First-principles data

Q: What does r2SCAN give for a (011̄1)-oriented surface of Mo₄N₂H (P3̄m1)?
A: The specific surface energy is 2.8 J/m2.